First-principles data

BaAg<sub>2</sub>SiS<sub>4</sub> (No. 23) by DFT-r2SCAN (remark: without LO-TO splitting) => highest zone-center phonon frequency 510 cm⁻¹